First-principles data

r2SCAN meta-GGA run on La3Pd2Cu4 (#12) finished: spectral width of the indefinite-permittivity range = 0.00 eV, mean imaginary dielectric constant ε₂ due to interband transitions at wavelengths of 800 to 2500 nm = 34
r2SCAN meta-GGA run on Ba2NiRh3Sn4 (#115) finished: spectral width of the indefinite-permittivity range = 0.00 eV, mean imaginary dielectric constant ε₂ due to interband transitions at wavelengths of 800 to 2500 nm = 34
r2SCAN meta-GGA run on Pd7Cu2 (#162) finished: spectral width of the indefinite-permittivity range = 0.00 eV, mean imaginary dielectric constant ε₂ due to interband transitions at wavelengths of 800 to 2500 nm = 41
r2SCAN meta-GGA run on ZrPtZn (#62) finished: spectral width of the indefinite-permittivity range = 0.00 eV, mean imaginary dielectric constant ε₂ due to interband transitions at wavelengths of 800 to 2500 nm = 48
r2SCAN meta-GGA run on Ti3MoRh2 (#123) finished: spectral width of the indefinite-permittivity range = 0.00 eV, mean imaginary dielectric constant ε₂ due to interband transitions at wavelengths of 800 to 2500 nm = 50
r2SCAN meta-GGA run on V2Ni9Zn (P4/mmm) finished: spectral width of the indefinite-permittivity range = 0.00 eV, mean imaginary dielectric constant ε₂ due to interband transitions at wavelengths of 800 to 2500 nm = 64
r2SCAN meta-GGA run on Hf4AuZn3 (Pmm2) finished: spectral width of the indefinite-permittivity range = 0.00 eV, mean imaginary dielectric constant ε₂ due to interband transitions at wavelengths of 800 to 2500 nm = 34
r2SCAN meta-GGA run on Pd3RhTe2 (#72) finished: spectral width of the indefinite-permittivity range = 0.00 eV, mean imaginary dielectric constant ε₂ due to interband transitions at wavelengths of 800 to 2500 nm = 36
r2SCAN meta-GGA run on Y4Ni3Sn (#25) finished: spectral width of the indefinite-permittivity range = 0.00 eV, mean imaginary dielectric constant ε₂ due to interband transitions at wavelengths of 800 to 2500 nm = 34
r²SCAN+rVV10 run on Au5Bi2Sb2 (C2/m) finished: spectral width of the indefinite-permittivity range = 0.00 eV, mean imaginary dielectric constant ε₂ due to interband transitions at wavelengths of 800 to 2500 nm = 58
r2SCAN meta-GGA run on Ca8Pt2Sb (#12) finished: spectral width of the indefinite-permittivity range = 0.00 eV, mean imaginary dielectric constant ε₂ due to interband transitions at wavelengths of 800 to 2500 nm = 27
r2SCAN meta-GGA run on Sr2Pd4SnAs3 (#115) finished: spectral width of the indefinite-permittivity range = 0.00 eV, mean imaginary dielectric constant ε₂ due to interband transitions at wavelengths of 800 to 2500 nm = 30
r2SCAN meta-GGA run on BaIrAl (Pnma) finished: spectral width of the indefinite-permittivity range = 0.00 eV, mean imaginary dielectric constant ε₂ due to interband transitions at wavelengths of 800 to 2500 nm = 32
r2SCAN meta-GGA run on Sr2Ta2O5N (#123) finished: spectral width of the indefinite-permittivity range = 0.15 eV, mean imaginary dielectric constant ε₂ due to interband transitions at wavelengths of 800 to 2500 nm = 0.16
r2SCAN meta-GGA run on GdPdAl (#189) finished: spectral width of the indefinite-permittivity range = 0.00 eV, mean imaginary dielectric constant ε₂ due to interband transitions at wavelengths of 800 to 2500 nm = 37